Computed values

r²SCAN run on orthorhombic La₄Ir₃Cu intermetallic [Pmm2, No. 25] finished: Fermi-level DOS including spin-orbit effects = 0.60 per eV per atom, atomisation energy per atom including spin-orbit effects = 5.43 eV/atom